With PBEsol, we obtain for Ti2Ag2Al in I4/mmm, no. 139 a cell volume per atom of 16.4 Å³ per atom. Calculations on KTl3Br4 in Pm-3m, no. 221 with HSE06 yield a calculated band gap of 2.67 eV. Calculations on FePtNi2 in Pmmm, no. 47 with LDA yield a magnetic moment per atom of 1.04 Bohr magnetons per atom. Calculations on antifluorite Li2Se (+0.5% biaxial strain in the (001) plane) with PBE+SOC yield an effective mass of electrons of 0.46 m_0. With PBEsol, we obtain for HfTaN2 in P-6m2, no. 187 a lowest zone-centre optic mode frequency (negative when imaginary) of 116.3 cm⁻¹, a ρ_ab (phonon-limited, 300 K) of 30.73 μΩ cm, a phonon-limited resistivity along the c axis at 300 K of 13.38 μΩ cm, a total EPC strength λ of 0.418 and an electron mean free path (EMFP) at 300 K of 6.807 nm. Calculations on Na2Pd2PtS4 in Immm, no. 71 with r2SCAN+rVV10 yield a theoretical density of 5.89 g/cm³ and a cohesive energy per atom of 4.06 eV per atom. Calculations on Cu2SbAsS4 in P21/c, no. 14 with HSE06 yield a calculated band gap of 1.53 eV. Calculations on CaPdGa in Pnma, no. 62 with r2SCAN yield a magnetic moment per atom of 0.00 Bohr magnetons per atom. Calculations on K2CuAuCl6 in C2/m with r2SCAN+rVV10 yield a theoretical density of 3.53 g/cm³, a formation energy ΔE_cp relative to the most competing phases of 65 meV per atom and a cohesive energy per atom of 3.03 eV per atom. With r2SCAN+rVV10, we obtain for Rb6Po2S in Pnma, no. 62 a theoretical density of 4.16 g/cm³, a formation energy ΔE_cp relative to the most competing phases of 13 meV per atom and a cohesive energy per atom of 2.55 eV per atom. Calculations on Zr3NbN4 in P4/mmm, no. 123 with PW91 yield an average DOS within approximately ±0.2 eV of the Fermi level of 0.364 states/eV per atom. Calculations on RbPtIrF6 in Pmmm, no. 47 with r2SCAN yield a theoretical density of 6.44 g/cm³, a formation energy ΔE_cp relative to the most competing phases of 318 meV per atom and a cohesive energy per atom of 3.68 eV per atom. Calculations on In2AlSb3 in P3m1, no. 156 with PBEsol yield a bulk modulus K of 46 GPa. With GW (G₀W₀@r2SCAN), we obtain for BeB2S4 in P42/m a calculated band gap of 4.92 eV. With r2SCAN, we obtain for InThSe in P4/nmm a cell volume per atom of 26.8 Å³ per atom. Calculations on AlB2-type ZrB2 in P6/mmm (-1.6% biaxial strain in the (11-20) plane) with PBEsol yield an average DOS within approximately ±0.2 eV of the Fermi level of 0.100 states/eV per atom, a Drude ħω_p (rms average over x, y and z) of 4.481 eV, a product of resistivity and electron mean free path, averaged over directions of 22.96 10⁻¹⁶ Ω m², an E(ε) − E(0) of 10.27 meV per atom and an avg. in-plane stress (+ = tension) of -10.58 GPa. With r2SCAN, we obtain for NaCaAu3P2 in R-3m, no. 166 (no spin) a formation energy per atom of -0.55 eV per atom. Experiment gives HfGeS (P4/nmm) a density of 9.09 g/cm³ (tetragonal, X-ray density). Calculations on HfGeS in P4/nmm, no. 129 with PBEsol yield a theoretical density of 9.27 g/cm³ and a DOS at E_F of 0.16 per eV per atom. With PBEsol, we obtain for GeSi3 in P-4m2, no. 115 an elastic stiffness coefficient c33 of 145.9 GPa, an elastic stiffness coefficient c44 of 71.53 GPa, a Poisson's ratio (Voigt–Reuss–Hill average) of 0.224, an empirical-model Hv of 8.945 GPa, an aggregate compressional wave velocity V_P of 7.264 km/s and a shear sound speed (polycrystalline) of 4.333 km/s. Calculations on La2PBr2 in P-3m1, no. 164 with r2SCAN+rVV10 yield an exfoliation energy (E_exf) of 12.7 meV Å⁻², a single-layer E_vac − E_VBM (E_vac − E_F for a metal) of 4.26 eV, an isolated-layer net areal moment density m/A of 0 μB per nm², a calculated E_g(monolayer) − E_g(bulk) of 0.00 eV and a vacuum level difference across the freestanding monolayer of 0.00 eV. Calculations on CsP4N7 in Pnma with r2SCAN+rVV10 yield a formation energy per atom of -0.69 eV per atom. In the lab, GaSe (hexagonal, P63/mmc) shows an electron mass of 1.6 m_e (along c). In the lab, GaSe (phase not stated) shows a hole mass of 0.5 m_e (density-of-states, approximate value, p-type, Hall constant). With r2SCAN+rVV10, we obtain for GaSe in P2/m a m*_DOS,e of 0.60 m_0, a lightest principal electron mass of 0.33 m_0, a largest principal value of the conduction-band effective mass tensor of 0.40 m_0, a splitting between the lowest and next conduction bands at the conduction band minimum of 1.36 eV, a hole DOS mass of 2.38 m_0 and a m_h* along the lightest direction of 0.51 m_0. Calculations on PdGe2Te4 in R-3m, no. 166 with r2SCAN yield a theoretical density of 6.68 g/cm³, a cohesive energy per atom of 3.15 eV per atom and a DOS at E_F of 0.51 per eV per atom. Calculations on Ca2MoWO8 in I-4, no. 82 with PET-OMAD-S (machine-learned potential) yield a cell volume per atom of 12.8 Å³ per atom. Calculations on MnHfTa2O6 in Imm2, no. 44 with r2SCAN+U yield a cell volume per atom of 12.0 Å³ per atom. With PBE, we obtain for TmNi2B2 in C2/c, no. 15 a cell volume per atom of 12.2 Å³ per atom. Calculations on La2CrO2Br4 in P21, no. 4 with r2SCAN+U yield a largest site-resolved magnetic moment of 3.04 μ_B, a J_s of 0.00 T and an energetic preference for ferromagnetism over the lowest-lying alternative ordering of -0.8 meV per magnetic atom. Calculations on NbSb2S2 in P-6m2 with vdW-DF-cx yield a formation energy per atom of -0.64 eV per atom. With r2SCAN, we obtain for NiCuAl2Si2 in R-3m, no. 166 a magnetic moment per atom of 0.00 Bohr magnetons per atom. Calculations on BaPd5Pb3 in Cmcm, no. 63 with r2SCAN yield a cell volume per atom of 23.0 Å³ per atom. Calculations on KCuS in Cmcm, no. 63 with r2SCAN+rVV10 yield a formation energy per atom of -0.85 eV per atom. With B3PW91, we obtain for BaAgBi in P63/mmc a calculated band gap of 0.00 eV.